## Rb3CdH5 in No. 140
MACE-MPA-0 (machine-learned potential) results
conventional cell volume: 785.6 Å³
number of atoms in the cell: 36
volume per atom: 21.82 Å³

## K2LaTa2O7 in No. 139
r²SCAN results
volume of the conventional unit cell: 347.5 Å³
number of atoms in the cell: 24

## SrLaPS in No. 160
r²SCAN+rVV10 results
cell volume V (hexagonal axes, 12 atoms): 333.2 Å³
volume per atom: 27.77 Å³

## ScAl in No. 55
r²SCAN results
unit cell volume: 155.1 Å³
number of atoms in the cell: 8